Simulation summary

With DFT (r2SCAN), we obtain for PdAuSe4 [P2/m] an intraband plasma frequency of 3.36 eV, a square root of the mean-square Fermi velocity of 4.68 ×10⁵ m/s, a ρ0λ product of 21.9 ×10⁻¹⁶ Ω m², a minimum unscreened plasma frequency of 2.56 eV, a largest principal plasma frequency of 3.73 eV and a resistivity scaling figure of merit ρλ for the best axis of 18.0 ×10⁻¹⁶ Ω m².

With r2SCAN+rVV10, we obtain for triclinic C28H24Cl2CuN16O8 [P-1] a shortest C–H distance of 1.08 Å, a smallest nitrogen–nitrogen separation d_min of 1.13 Å, a shortest C–N distance of 1.33 Å, a shortest O–Cl distance of 1.45 Å and a shortest Cu–N distance of 1.97 Å.

With r2SCAN+rVV10, we obtain for orthorhombic Sc3Te4 [Cmmm] a reflectance at 450 nm of 30 %, a reflectance at 550 nm of 37 %, a reflectance at 633 nm of 34 % and a reflectance at 650 nm of 33 %.

With DFT-PBEsol, we obtain for rhombohedral Co2Pt2Ni3 [R-3m] a bulk modulus of 242 GPa.

With DFT (r2SCAN), we obtain for rhombohedral Li2Ga3SbO8 [R-3m] an energy above the convex hull of 20 meV/atom, a cohesive energy of the solid of 4.67 eV atom⁻¹, a density of 5.32 g/cm³ and an energy of formation including the spin-orbit interaction of -2.031 eV atom⁻¹.

Calculations on rhombohedral Sc4NiCu2Al [R-3m] with DFT (r2SCAN) yield a 3d orbital population per Sc atom (occupied states) of 1.9, an occupied Sc 3d band center relative to the Fermi level of -1.92 eV, a 3d orbital population per Ni atom (occupied states) of 8.9, an occupied Ni 3d band center relative to the Fermi level of -2.11 eV, a 3d orbital population per Cu atom (occupied states) of 9.7 and an occupied Cu 3d band center relative to the Fermi level of -3.33 eV.

Calculations on monoclinic RuSbO4 [P2_1/c] with DFT (r2SCAN) yield a max. phonon frequency of 750 1/cm, a highest long-wavelength LO phonon frequency ωLO of 750 1/cm, an average phonon frequency of 399 1/cm, a Debye temperature ΘD based on the mean phonon frequency ⟨ω⟩ of 765 K, a largest phonon DOS gap of 107 1/cm and a zero-point vibrational energy (ZPVE) of 74.2 meV/atom.

Calculations on orthorhombic ordered LaTe2Se0.5S0.5 [Amm2] (temperature: 600 K) with r2SCAN+rVV10 yield a force from third-order IFCs as % of that from second-order IFCs at classical thermal displacements of 26, a percentage contribution of four-phonon processes to the scattering of heat-carrying phonons of 19 and a percentage contribution of tunneling to thermal conductivity of 12.

With r2SCAN+U, with HSE06's ε∞, we obtain for orthorhombic ferric arsenate (FeAsO4) [Cmmm] a low-frequency dielectric constant of 18.2.

Calculations on a neutral Ba vacancy in BaSe2 [C2/c] (Ba-rich) with r2SCAN+rVV10 yield a ΔEf of 6.74 eV.

With DFT (r2SCAN), we obtain for Sr5InGa4 [P4/mmm] a net magnetization of 0.00 Bohr magnetons per atom.

Calculations on electrons in cubic ordered In0.25Al0.75P [P-43m] with r2SCAN+SOC yield a maximum power factor per unit relaxation time (PF/τ) at 300 K of 11 ×10¹⁰ W/(m K² s), a maximum power factor per unit relaxation time (PF/τ) at 600 K of 33 ×10¹⁰ W/(m K² s) and a maximum power factor per unit relaxation time (PF/τ) at 900 K of 65 ×10¹⁰ W/(m K² s).

With DFT (r2SCAN), we obtain for Nb6VNi [I4/mmm] a maximum ρλ over the transport axes of 19.7 ×10⁻¹⁶ Ω m².

With DFT (r2SCAN), we obtain for tetragonal ZrTiAgAu [P4mm] a DOS at EF with SOC of 0.55 per eV per atom.

With DFT (r2SCAN), we obtain for tetragonal Y3Ir2Ga [P4/mmm] a heat of formation of -0.80 eV atom⁻¹.

With DFT (r2SCAN), we obtain for NaIF6 [R-3] a CBM effective mass of 4.00 m_0.

With Boltzmann equation in r2SCAN, we obtain for BaGa4O7 [C2/c] a fractional contribution of intermode tunnelling to κph at T = 300 K from the phonon Boltzmann equation in r2SCAN of 8.28 %, a κL,max/κL,min at 300 K (r2SCAN, BTE) of 1.68, a lattice thermal conductivity along the least conductive direction at 300 K (r2SCAN) of 3.70 W/m·K, a mean relative phonon linewidth at 300 K (BTE, r2SCAN) of 1.89 % and a lattice thermal conductivity (κxx + κyy + κzz)/3 at 300 K (r2SCAN, BTE) of 4.65 W/m·K.

Calculations on a chalcopyrite AgGaTe2(101)/trigonal HfS2(0001) heterostructure with r2SCAN+rVV10 with HSE06 band edges yield a valence band lineup (film measured from the substrate) of 1.52 eV and a conduction band lineup (film measured from the substrate) of 0.73 eV.

Calculations on monoclinic CoBeB [Cc] with DFT (r2SCAN) yield a net magnetization of 0.00 Bohr magnetons per atom.

With DFT (r2SCAN), we obtain for monoclinic La3Zn4Sn4 [C2/m] an imaginary part of the dielectric constant due to interband transitions at 3 eV of 19 and an imaginary part of the dielectric constant due to interband transitions at 5 eV of 8.1.

With r2SCAN+rVV10, we obtain for FrNbSe3 [P63mc] an energy above the convex hull of 0.0 meV/atom, a density of 5.89 g/cm³ and an energy of formation including the spin-orbit interaction of -1.135 eV atom⁻¹.

With DFT (r2SCAN), we obtain for orthorhombic PdAuGa3 [Immm] an average Pd Bader charge of -0.76 e, an average Au Bader charge of -0.75 e and an average Ga Bader charge of 0.50 e.

With r2SCAN+rVV10, we obtain for tetragonal AlInAs2(001) [zincblende (100)] grown on defect chalcopyrite ZnIn2Se4(100) a work of separation of 0.602 J/m2, a smallest cross-interface atomic separation of 2.73 Å and an interfacial dipole energy of -0.559 eV.

With r2SCAN+rVV10, we obtain for the (010) surface of CuC4ONH7Cl [C2/m] (ending in 2 H over Cl, from the bulk band edges) a surface electron affinity (EA) of 2.66 eV.